First-principles data

## SbOI (P4/nmm)
r2SCAN+D4 results
threshold energy for strong absorption (10 per micrometer): 2.575 eV
reflectance at 589 nm: 29.21 %
real refractive index (589 nm): 3.352
k (589 nm): 0.007
real refractive index (193 nm): 1.247
k (193 nm): 2.034

## double perovskite Sr2AlTaO6 (Fm-3m), +2% uniaxial strain along [110], other dimensions held
DFT (PBEsol) results
threshold energy for strong absorption (10 per micrometer): 4.376 eV
reflectance at 589 nm: 13.82 %
real refractive index (589 nm): 2.184
k (589 nm): 0.000
real refractive index (193 nm): 2.014
k (193 nm): 0.580

## chalcopyrite ZnSnP₂
B3LYP results
threshold energy for strong absorption (10 per micrometer): 2.769 eV
reflectance at 589 nm: 30.98 %
real refractive index (589 nm): 3.503
k (589 nm): 0.156
real refractive index (193 nm): 2.004
k (193 nm): 2.874

## tetragonal La₂MoO₆ (#121)
hybrid DFT (HSE06) results
threshold energy for strong absorption (10 per micrometer): 5.504 eV
reflectance at 589 nm: 11.51 %
real refractive index (589 nm): 2.027
k (589 nm): 0.000
real refractive index (193 nm): 1.978
k (193 nm): 0.755

## tetragonal RbKCdO₂ (#107), (001) in-plane biaxial strain of +1.5%
r2SCANh results
threshold energy for strong absorption (10 per micrometer): 3.912 eV
reflectance at 589 nm: 8.997 %
real refractive index (589 nm): 1.857
k (589 nm): 0.000
real refractive index (193 nm): 1.277
k (193 nm): 1.290

## monoclinic ordered GeSe₀.₂₅Te₀.₇₅ (#6)
hybrid DFT (HSE06) results
remark: doubtful
threshold energy for strong absorption (10 per micrometer): 0.868 eV
reflectance at 589 nm: 71.69 %
real refractive index (589 nm): 4.727
k (589 nm): 5.829
real refractive index (193 nm): 1.268
k (193 nm): 2.419